Sr2BiAmO6 (space group No. 14) / DFT-r2SCAN / mean atoms-in-molecules (AIM) basin volume for Sr: 17.1 Å³ / mean atoms-in-molecules (AIM) basin volume for Bi: 16.9 Å³ / mean atoms-in-molecules (AIM) basin volume for Am: 14.7 Å³ / mean atoms-in-molecules (AIM) basin volume for O: 15.1 Å³
Ni9AlGe2 (space group No. 123) / DFT-r2SCAN / mean atoms-in-molecules (AIM) basin volume for Ni: 11.4 Å³ / mean atoms-in-molecules (AIM) basin volume for Al: 5.0 Å³ / mean atoms-in-molecules (AIM) basin volume for Ge: 12.3 Å³
Ti6NbNi5 (space group No. 65) / DFT-r2SCAN / mean atoms-in-molecules (AIM) basin volume for Ti: 10.4 Å³ / mean atoms-in-molecules (AIM) basin volume for Nb: 19.4 Å³ / mean atoms-in-molecules (AIM) basin volume for Ni: 17.0 Å³
Y4Ir7Ge6 (space group No. 229) / DFT-r2SCAN / mean atoms-in-molecules (AIM) basin volume for Y: 13.3 Å³ / mean atoms-in-molecules (AIM) basin volume for Ir: 20.4 Å³ / mean atoms-in-molecules (AIM) basin volume for Ge: 16.0 Å³
Rb4FeS4 (space group No. 137) / r²SCAN+rVV10 / mean atoms-in-molecules (AIM) basin volume for Rb: 29.4 Å³ / mean atoms-in-molecules (AIM) basin volume for Fe: 10.8 Å³ / mean atoms-in-molecules (AIM) basin volume for S: 37.9 Å³
Ra2OsH6 (space group No. 225) / DFT-r2SCAN / mean atoms-in-molecules (AIM) basin volume for Ra: 30.6 Å³ / mean atoms-in-molecules (AIM) basin volume for Os: 19.4 Å³ / mean atoms-in-molecules (AIM) basin volume for H: 10.1 Å³
ScV4Al8 (space group No. 139) / DFT-r2SCAN / mean atoms-in-molecules (AIM) basin volume for Sc: 12.6 Å³ / mean atoms-in-molecules (AIM) basin volume for V: 14.6 Å³ / mean atoms-in-molecules (AIM) basin volume for Al: 17.9 Å³
CeOs2B2 (space group No. 70) / DFT-r2SCAN / mean atoms-in-molecules (AIM) basin volume for Ce: 19.2 Å³ / mean atoms-in-molecules (AIM) basin volume for Os: 18.8 Å³ / mean atoms-in-molecules (AIM) basin volume for B: 8.9 Å³